Calculated properties

formula, symmetry, theory, electrons outside the atoms per formula unit
Mg6GaBi, Amm2, r2SCAN meta-GGA, 2.11